Computed values

WC gives NaO in P6̄m2 a cell volume of 51.25 Å³ and a number of atoms in the cell of 4. r2SCAN predicts that AgScCr₂O₈·2H₂O in P1̄ has a cell volume of 200.5 Å³ and a number of atoms in the cell of 18. HSE06 predicts that HfSi₅N₈ in C2/m has a cell volume (56 atoms) of 620.5 Å³. r²SCAN+rVV10 gives RuBr₃ in Pmmn a cell volume (Z = 4) of 423.4 Å³ and a volume per atom of 26.46 Å³. optB86b-vdW predicts that NbCoGe in P63mc has a cell volume (Z = 2) of 87.84 Å³ and a volume per atom of 14.64 Å³. HSE06 predicts that Ba2TiOS3 in Immm has a cell volume (Z = 2) of 312.9 Å³. PET-OMat-S (machine-learned potential) predicts that ordered Cs₀.₅K₀.₅NaTe in P4mm has a cell volume of 234.2 Å³ and a number of atoms in the cell of 6. PBEsol gives HfZr₄N₅ in I4/mmm a cell volume of 234.2 Å³, a number of formula units Z of 2 and a volume per atom of 11.71 Å³. PBEsol gives K7Au5Sb4O16 in P2 a cell volume of 500.5 Å³ and a number of formula units Z of 1. r2SCAN predicts that Mg3HfTi2Pd6 in Cmmm has a cell volume (Z = 2) of 395.6 Å³. HSE06 predicts that MgRhN in P4/mmm has a cell volume (Z = 1) of 36.58 Å³ and a volume per atom of 12.19 Å³. PBE+D3 gives ordered Sn₀.₂₅Ge₀.₆₂₅Si₀.₁₂₅ in Fmm2 a cell volume (32 atoms) of 850.7 Å³. r2SCAN gives TaNb3W2Mo6 in Immm a cell volume of 392.6 Å³, a number of formula units Z of 2 and a volume per atom of 16.36 Å³. r2SCAN predicts that NaSrZrBiO₆ in F4̄3m has a cell volume of 564.8 Å³ and a number of formula units Z of 4. r²SCAN+rVV10 gives CuUCl₆ in C2/m a cell volume (Z = 2) of 397.9 Å³ and a volume per atom of 24.87 Å³. r²SCAN+D3 predicts that K₂CuNbS₄ in Fddd has a cell volume of 1630 Å³ and a number of formula units Z of 8. PBE predicts that Cs₂LuTa₂O₈ in P4/mmm has a cell volume (Z = 1) of 230.4 Å³. r2SCAN gives Hf₃B₂ in P4/mbm a cell volume (10 atoms) of 145.4 Å³. PBE predicts that YScAlN3 in P3m1 has a cell volume (Z = 1) of 69.67 Å³. r²SCAN+D3(BJ) predicts that ordered PtS₀.₂₅Se₁.₅Te₀.₂₅ in P3m1 has a cell volume (12 atoms) of 253.5 Å³. PET-OMat-S (machine-learned potential) gives rock salt ScS a cell volume of 142.4 Å³ and a number of atoms in the cell of 8. PBE predicts that KNaAu2S2 in Amm2 has a cell volume of 334.2 Å³ and a number of formula units Z of 2. r2SCAN predicts that Au₂Cd₃ in P3̄m1 has a cell volume (Z = 1) of 106.1 Å³ and a volume per atom of 21.23 Å³. r2SCAN gives BAl₂N₃ in Cc a cell volume of 210.7 Å³ and a number of formula units Z of 4. r²SCAN+rVV10 gives WSe₂ in P31m a cell volume of 193.1 Å³ and a number of formula units Z of 3. MS2 gives Heusler Co₂MnSi a cell volume of 173.8 Å³ and a number of formula units Z of 4. HSEsol gives La2Pt in I4/mcm a cell volume of 343.7 Å³ and a number of atoms in the cell of 12. r2SCAN predicts that IrCo3GeSi3 in R3 has a cell volume (hexagonal axes) of 279.7 Å³ and a number of formula units Z of 3. r2SCAN gives Sm₆Ge₂RuS₁₄ in P2₁ a cell volume (Z = 2) of 1001 Å³. BLYP predicts that CuPt-ordered InGaSb2 in R3m has a cell volume (hexagonal axes) of 428.4 Å³ and a number of atoms in the cell of 12. r2SCAN gives TiSi₂P₄ in R3m a cell volume (hexagonal axes) of 418.1 Å³, a number of atoms in the cell of 21 and a volume per atom of 19.91 Å³. MACE-MPA-0 (machine-learned potential) gives ordered AlP₀.₂₅As₀.₅Sb₀.₂₅ in R3m a cell volume (hexagonal axes, 24 atoms) of 575.5 Å³.